First-principles data

Task: estimate the DFT (PBEsol) result for Cu8NbV in Cmmm, no. 65.
Answer: unit cell volume (Z = 2) 242.2 Å³

Q: What does LAK give for Ca2N2Sr in P-3m1, no. 164?
A: The unit cell volume is 94.68 Å³ and the number of atoms in the cell is 5.